Simulation summary

Ga2InLa2 (#65) by r2SCAN meta-GGA (remark: metallic, and in good metals electrons carry most of the heat) -> B/G 1.49, longitudinal sound velocity v_L 3.95 km/s, shear sound velocity 2.35 km/s, average speed of sound 2.60 km/s, θ_D 260 K, minimum phonon thermal conductivity 0.54 W/m-K
amorphous indium-germanium-selenium-sulfur (11 at.% In, 48 at.% Ge, 16 at.% Se and 25 at.% S) by r²SCAN with HSE06's shift (remark: a learned potential made the glass; this method failed a lab check: Tauc gap, between like materials) -> calculated Tauc bandgap E_g 0.614 eV
C48H26S2 (C2) by r²SCAN+rVV10 -> m*_DOS (electrons) 9.5 m0, effective density of states in the conduction band at 300 K 7.4e+20 cm^-3, energy separation to the next conduction band 0.04 eV, effective mass (holes) 2.5 m0, hole DOS effective mass 2.7 m0, 300 K effective density of valence-band states N_V 1.1e+20 cm^-3
TbErO4 (#8) by r2SCAN meta-GGA -> energy separation to the next conduction band 1.10 eV
RuMgGe (#107) by r2SCAN meta-GGA -> magnitude of the Ru quadrupole coupling constant 44.6 MHz, highest pure quadrupole resonance frequency of ruthenium 13.4 MHz, V_zz at the Ge nucleus -1.34 ×10²¹ V/m², η_Q(Ge) 0.00, magnitude of the Ge quadrupole coupling constant 6.35 MHz, highest pure quadrupole resonance frequency of germanium 1.06 MHz
InAgSbSe4 (#74) by r²SCAN+rVV10 -> density of states at the Fermi level 0.36 per eV per atom
TaLi4O5 (#87) by r2SCAN meta-GGA -> total spin mag. moment incl. SO coupling 1.00 μB per formula unit
SmTiO3 (Pnma) by r²SCAN+U -> specific heat at constant volume at 298 K 0.404 kJ/(kg K)
AlBa2LiS4 (#11) by r²SCAN+rVV10 -> mean force-constant self-term for Li 46 N/m, mean force-constant self-term for Ba 73 N/m, mean force-constant self-term for Al 210 N/m, mean force-constant self-term for S 108 N/m
Ti2SnN (P63/mmc) by HSE03 -> DOS near E_F (about ±0.2 eV) 0.599 states/eV per atom
Ga2CuAsSe2 (#119) by r²SCAN shifted to the HSE06 gap -> ordinary refractive index at 589 nm 3.33, real part of the refractive index for E ∥ c at 589 nm 3.51
Tb2SiO4Se (#57) by r2SCAN meta-GGA -> effective mass of electrons 1.40 m0
Hf3GeSi2O12 (#15) by HSE06 hybrid DFT -> calculated energy gap 6.49 eV
GaCo2Ge (#225), neutral germanium vacancy (V_Ge), 32-atom cell, from the pure elements by DFT (PBEsol) (remark: doubtful) -> formation energy E_f 1.25 eV
SnPt5 (#65) by r²SCAN+SOC -> calculated energy gap 0.00 eV
MnRh3Al2 (P4/mmm) by r2SCAN meta-GGA -> bulk resistivity times mean free path along the axis where the product is largest 48.1 ×10⁻¹⁶ Ω m²
SnZnY (#194), +0.5% biaxial strain in the (0001) plane by vdW-DF3-opt2 -> DOS near E_F (about ±0.2 eV) 0.500 states/eV per atom
Mn2Se3 (P-3m1) by r²SCAN+rVV10 -> shortest Mn–Se distance 2.49 Å
Ni4B3 in contact with SiGe(110) by r2SCAN meta-GGA -> specific interface energy γ_i 0.77 J/m^2
half-Heusler RuZrTe by DFT (PBEsol) (remark: doubtful) -> mean clamped-ion dielectric constant 17.21, n_avg (long-wavelength limit, mean over directions) 4.149
V2In2O7 (#8) by r²SCAN+U and HSE06 (remark: signs depend on the cell's orientation) -> piezoelectric matrix element e31 (stress-charge form) -0.51 C/m², piezoelectric matrix element e32 (stress-charge form) -0.03 C/m², piezoelectric matrix element e33 (stress-charge form) -0.10 C/m², piezoelectric matrix element e35 (stress-charge form) 0.29 C/m²
C12H16N2O5S (P-1) by r²SCAN+rVV10 -> N 2p orbital occupancy per atom 4.0, mean energy of the filled nitrogen 2p states measured from the valence band edge -4.52 eV, S 3p orbital occupancy per atom 1.6, mean energy of the filled sulfur 3p states measured from the valence band edge -6.94 eV
GaInSe3 (#169) by r²SCAN+rVV10 shifted to the HSE06 gap -> calculated offset of the absorption onset above the band gap 0.11 eV, direct absorption edge (α = 10 μm⁻¹) 3.05 eV, α at 589 nm (direct transitions only) 0.00 per μm, ideal solar cell efficiency η (thickness L = 0.5 μm, direct absorption) 13.3 %
KCdIn6 (P4/mmm) by r2SCAN meta-GGA -> V_zz at the K nucleus 0.11 ×10²¹ V/m², η_Q(K) 0.00, magnitude of the K quadrupole coupling constant 0.158 MHz, highest pure quadrupole resonance frequency of potassium 0.079 MHz, V_zz at the Cd nucleus 1.88 ×10²¹ V/m², η_Q(Cd) 0.00
Mg5CaSe6 (#12) by HSEsol -> calculated energy gap 2.99 eV
MnTi7Ge4 (#12) by DFT (PBEsol) -> lowest zone-centre optic mode frequency (negative when imaginary) 48.37 cm^-1
zirconium dialuminide (#180), on the lattice of ZrSi2 by PET-OMat-S (machine-learned potential) -> elastic stiffness coefficient c11 105.0 GPa, elastic stiffness coefficient c12 187.4 GPa, elastic stiffness coefficient c13 102.2 GPa, elastic stiffness coefficient c33 313.8 GPa, elastic stiffness coefficient c44 -188.9 GPa
K3VO3S (P21/m), interstitial S by HSE06 hybrid DFT -> trap level E_t − E_v (2+/0) 0.71 eV, trap depth E_c − E_t (2+/0) 3.63 eV, trap level E_t − E_v (0/2−) 3.74 eV, trap depth E_c − E_t (0/2−) 0.59 eV
CdCuAgSiTe4 (#82) by r²SCAN+rVV10 -> phononic thermal conductivity κ_ph parallel to the crystallographic a axis at 300 K from the BTE at the r2SCAN level 2.10 W/m-K, lattice contribution to the thermal conductivity along b at 300 K (Boltzmann transport, r2SCAN meta-GGA) 2.10 W/m-K, r2SCAN BTE lattice thermal conductivity along c at 300 K 1.75 W/m-K, MFP below which phonons contribute 50% of κ_lat at 300 K (r²SCAN, BTE) 89.0 nm, average lattice thermal conductivity κ_L at 300 K without isotope scattering (Boltzmann transport equation, r2SCAN) 2.01 W/m-K, 4-phonon to total scattering rate ratio for heat-carrying modes (phonon BTE, r2SCAN, 300 K) 20.0 %
PtCa4O6 (#167), holes by r²SCAN + SOC (remark: The holes are so heavy that they may hop rather than move in bands, which the calculation assumes) -> S at carrier concentration 1e+18 cm⁻³ and T = 900 K 830 uV/K, S at carrier concentration 1e+19 cm⁻³ and T = 900 K 632 uV/K, S at carrier concentration 1e+20 cm⁻³ and T = 900 K 433 uV/K, S at carrier concentration 1e+21 cm⁻³ and T = 900 K 232 uV/K
AlGaRh2Fe2Zr2 (#115) by r2SCAN meta-GGA -> imaginary part of the interband dielectric function at 0.5 eV 47, imaginary part of the interband dielectric function at 0.75 eV 40, imaginary part of the interband dielectric function at 1 eV 32, imaginary part of the interband dielectric function at 1.25 eV 27, imaginary part of the interband dielectric function at 1.5 eV 22, imaginary part of the interband dielectric function at 2 eV 14
ordered Mg2.5Zn0.5Sb2 (#156) by r2SCAN meta-GGA -> calculated energy gap 0.29 eV